* RuRh2Pt (space group P4/mmm): r²SCAN interband ε2 (3 eV) 18, interband ε2 (5 eV) 4.0
* Sc2Ni2In (space group Cmmm): r²SCAN interband ε2 (3 eV) 13, interband ε2 (5 eV) 7.4
* Cu2AgZn2Ga2 (space group C2/m): r²SCAN interband ε2 (3 eV) 12, interband ε2 (5 eV) 4.3
* La2YFeBi (space group No. 123): r2SCAN+rVV10 interband ε2 (3 eV) 20, interband ε2 (5 eV) 9.0
* Cu6AuGe2 (space group No. 189): r²SCAN interband ε2 (3 eV) 9.6, interband ε2 (5 eV) 7.3
* Mg4In2Ga3 (space group No. 12): r²SCAN interband ε2 (0.5 eV) 160, interband ε2 (0.75 eV) 103, interband ε2 (1 eV) 64, interband ε2 (1.25 eV) 44, interband ε2 (1.5 eV) 35, interband ε2 (2 eV) 22
* SrMg2Si2 (space group No. 139): r²SCAN interband ε2 (3 eV) 15, interband ε2 (5 eV) 6.7
* Zr3CN2 (space group P-3m1): r²SCAN interband ε2 (0.5 eV) 9.8, interband ε2 (0.75 eV) 3.6, interband ε2 (1 eV) 1.9, interband ε2 (1.25 eV) 1.3, interband ε2 (1.5 eV) 0.95, interband ε2 (2 eV) 1.4
* YScInAl (space group No. 216): r²SCAN interband ε2 (3 eV) 15, interband ε2 (5 eV) 7.0
* TaNi2Zn (space group P4/mmm): r²SCAN interband ε2 (0.5 eV) 60, interband ε2 (0.75 eV) 48, interband ε2 (1 eV) 40, interband ε2 (1.25 eV) 31, interband ε2 (1.5 eV) 23, interband ε2 (2 eV) 19
* Ta2WTe6 (space group No. 12): r2SCAN+rVV10 interband ε2 (0.5 eV) 29, interband ε2 (0.75 eV) 19, interband ε2 (1 eV) 11, interband ε2 (1.25 eV) 7.6, interband ε2 (1.5 eV) 7.0, interband ε2 (2 eV) 11
* ScCoGa5 (space group No. 123): r²SCAN interband ε2 (0.5 eV) 39, interband ε2 (0.75 eV) 30, interband ε2 (1 eV) 24, interband ε2 (1.25 eV) 24, interband ε2 (1.5 eV) 22, interband ε2 (2 eV) 22
* YZn6Ga6 (space group No. 71): r²SCAN interband ε2 (3 eV) 16, interband ε2 (5 eV) 3.5
* Mg6ZnIn2 (space group No. 136): r²SCAN interband ε2 (0.5 eV) 118, interband ε2 (0.75 eV) 74, interband ε2 (1 eV) 58, interband ε2 (1.25 eV) 51, interband ε2 (1.5 eV) 36, interband ε2 (2 eV) 15
* Sr3Pt2P4 (space group No. 12): r²SCAN interband ε2 (3 eV) 8.9, interband ε2 (5 eV) 5.7
* ZrTiTe4 (space group No. 10): r2SCAN+rVV10 interband ε2 (0.5 eV) 5.5, interband ε2 (0.75 eV) 17, interband ε2 (1 eV) 23, interband ε2 (1.25 eV) 24, interband ε2 (1.5 eV) 18, interband ε2 (2 eV) 6.9
* CaAuAl3 (space group No. 107): r²SCAN interband ε2 (3 eV) 16, interband ε2 (5 eV) 4.0
* TaCrMnGa (space group No. 216): r²SCAN interband ε2 (0.5 eV) 35, interband ε2 (0.75 eV) 26, interband ε2 (1 eV) 23, interband ε2 (1.25 eV) 24, interband ε2 (1.5 eV) 21, interband ε2 (2 eV) 23
* LaNiP (space group No. 194): r²SCAN interband ε2 (3 eV) 9.8, interband ε2 (5 eV) 7.7
* CaMgZnGa (space group F-43m): r²SCAN interband ε2 (3 eV) 7.0, interband ε2 (5 eV) 5.1
* GaAl2 (space group No. 70): r²SCAN interband ε2 (3 eV) 5.9, interband ε2 (5 eV) 1.1
* HoTiGe (space group No. 129): r²SCAN interband ε2 (3 eV) 12, interband ε2 (5 eV) 8.0
* Zr3Ru2Rh (space group No. 123): r²SCAN interband ε2 (0.5 eV) 81, interband ε2 (0.75 eV) 44, interband ε2 (1 eV) 29, interband ε2 (1.25 eV) 26, interband ε2 (1.5 eV) 24, interband ε2 (2 eV) 17
* SrPd2AsP (space group I4mm): r²SCAN interband ε2 (0.5 eV) 23, interband ε2 (0.75 eV) 18, interband ε2 (1 eV) 14, interband ε2 (1.25 eV) 12, interband ε2 (1.5 eV) 9.6, interband ε2 (2 eV) 14